r²SCAN predicts that La$_3$KCs$_2$Se$_6$ (C2/m) has a mean distance from Se to its 3 nearest neighbours of 3.045 Å.